{"formula": "V₂MoO₈ (vanadium molybdenum oxide)", "sg": "#1", "xc": "r2SCAN+rVV10", "ρ_calc [g/cm^3]": 3.14, "energy above the lowest-energy combination of other phases [meV atom⁻¹]": 94, "energy of cohesion [eV atom⁻¹]": 5.77}
{"formula": "CoO(OH)", "sg": "#19", "xc": "r2SCAN", "ρ_calc [g/cm^3]": 5.62, "energy above the lowest-energy combination of other phases [meV atom⁻¹]": 15, "energy of cohesion [eV atom⁻¹]": 4.42, "lab value": "CoO(OH) (R-3m): density 4.72 g/cm³"}
{"formula": "Lu6(BO3)4(CO3)2(C2O4)", "sg": "P21/c", "xc": "r2SCAN", "ρ_calc [g/cm^3]": 5.58, "energy of cohesion [eV atom⁻¹]": 6.78}
{"formula": "Cr₃F₇ (chromium fluoride)", "sg": "#65", "xc": "r2SCAN+U", "ρ_calc [g/cm^3]": 3.48, "energy above the lowest-energy combination of other phases [meV atom⁻¹]": 55}
{"formula": "ZnSnCl₆ (zinc tin chloride)", "sg": "#149", "xc": "r2SCAN+rVV10", "ρ_calc [g/cm^3]": 3.71, "energy of cohesion [eV atom⁻¹]": 2.84}
{"formula": "HfTa₄C₅ (hafnium tantalum carbide)", "sg": "#87", "xc": "PBE", "ρ_calc [g/cm^3]": 13.98, "energy above the lowest-energy combination of other phases [meV atom⁻¹]": 1, "energy of cohesion [eV atom⁻¹]": 8.50, "electronic density of states at the Fermi level N(EF) [per eV per atom]": 0.30}
{"formula": "CuGeP₂", "sg": "#122", "xc": "PBEsol", "ρ_calc [g/cm^3]": 4.473, "avg. NN distance rNN [Å]": 2.260, "unit cell dimension a [Å]": 5.297, "unit-cell parameter c [Å]": 10.49, "average Cu-site bond length (4 nearest neighbors) [Å]": 2.234}
{"formula": "CaO₂ (calcium oxide)", "sg": "#139", "xc": "r2SCAN+rVV10", "ρ_calc [g/cm^3]": 3.39, "energy of cohesion [eV atom⁻¹]": 4.79, "lab value": "density 3.23 g/cm³"}
{"formula": "NiCr₂S₂Cl₄", "sg": "#12", "xc": "r2SCAN+rVV10", "ρ_calc [g/cm^3]": 3.41, "energy above the lowest-energy combination of other phases [meV atom⁻¹]": 63, "energy of cohesion [eV atom⁻¹]": 3.83}
{"formula": "Ba₂SrIrO₆ (barium strontium iridium oxide)", "sg": "#12", "xc": "PBE", "ρ_calc [g/cm^3]": 6.74, "energy above the lowest-energy combination of other phases [meV atom⁻¹]": -80, "energy of cohesion [eV atom⁻¹]": 5.23}
{"formula": "CsKLa2O4", "sg": "C2/m", "xc": "PBEsol", "ρ_calc [g/cm^3]": 5.46}
{"formula": "Cs₂PdCl₄ (cesium palladium chloride)", "sg": "#123", "xc": "r2SCAN", "ρ_calc [g/cm^3]": 3.24, "energy above the lowest-energy combination of other phases [meV atom⁻¹]": -45, "energy of cohesion [eV atom⁻¹]": 3.18, "lab value": "density 3.39 g/cm³ (tetragonal)"}
{"formula": "RaAu₂Si₂ (radium gold silicide)", "sg": "#139", "xc": "r2SCAN", "ρ_calc [g/cm^3]": 10.07, "energy of cohesion [eV atom⁻¹]": 3.87, "electronic density of states at the Fermi level N(EF) [per eV per atom]": 0.397}
{"formula": "HfV2", "sg": "P63/mmc", "xc": "PBE", "ρ_calc [g/cm^3]": 9.53, "energy above the lowest-energy combination of other phases [meV atom⁻¹]": 13, "energy of cohesion [eV atom⁻¹]": 5.71, "electronic density of states at the Fermi level N(EF) [per eV per atom]": 1.87, "lab value": "HfV2 (Laves C15, Fd-3m): density 9.3 g/cm³"}
{"formula": "KCrSe₂ (potassium chromium selenide)", "sg": "#227", "xc": "r2SCAN", "ρ_calc [g/cm^3]": 4.46, "energy above the lowest-energy combination of other phases [meV atom⁻¹]": 84, "energy of cohesion [eV atom⁻¹]": 3.39}
{"formula": "NO₂I", "sg": "#100", "xc": "r2SCAN+D4", "ρ_calc [g/cm^3]": 2.92, "energy above the lowest-energy combination of other phases [meV atom⁻¹]": 173}
{"formula": "HgAsO₃", "sg": "#146", "xc": "r2SCAN", "ρ_calc [g/cm^3]": 6.54, "energy of cohesion [eV atom⁻¹]": 3.37}
{"formula": "TaW3B4", "sg": "Pm", "xc": "r2SCAN", "ρ_calc [g/cm^3]": 15.27, "energy above the lowest-energy combination of other phases [meV atom⁻¹]": 7, "energy of cohesion [eV atom⁻¹]": 7.58, "electronic density of states at the Fermi level N(EF) [per eV per atom]": 0.34}
{"formula": "Al₃B₄ (aluminum boride)", "sg": "#71", "xc": "r2SCAN", "ρ_calc [g/cm^3]": 3.16, "energy of cohesion [eV atom⁻¹]": 5.02, "electronic density of states at the Fermi level N(EF) [per eV per atom]": 0.151}
{"formula": "Sn₂Sb₁₂P₇", "sg": "#147", "xc": "PBEsol", "ρ_calc [g/cm^3]": 6.24, "electronic density of states at the Fermi level N(EF) [per eV per atom]": 0.48}
{"formula": "LiScS₂ (lithium scandium sulfide)", "sg": "#141", "xc": "PBE", "ρ_calc [g/cm^3]": 2.69, "energy above the lowest-energy combination of other phases [meV atom⁻¹]": 25, "energy of cohesion [eV atom⁻¹]": 4.73}
{"formula": "Zr₃B₂ (zirconium boride)", "sg": "#194", "xc": "r2SCAN", "ρ_calc [g/cm^3]": 6.22, "energy of cohesion [eV atom⁻¹]": 6.48, "electronic density of states at the Fermi level N(EF) [per eV per atom]": 0.45}
{"formula": "Bi₂WO₆ (bismuth tungsten oxide)", "sg": "#41", "xc": "r2SCAN", "ρ_calc [g/cm^3]": 9.23, "energy above the lowest-energy combination of other phases [meV atom⁻¹]": -44, "energy of cohesion [eV atom⁻¹]": 5.13, "lab value": "Bi2WO6 (Pca21): density 9.5 g/cm³"}
{"formula": "KNiP", "sg": "P63/mmc", "xc": "r2SCAN+rVV10", "ρ_calc [g/cm^3]": 3.38, "energy above the lowest-energy combination of other phases [meV atom⁻¹]": 156, "energy of cohesion [eV atom⁻¹]": 3.48, "electronic density of states at the Fermi level N(EF) [per eV per atom]": 0.91}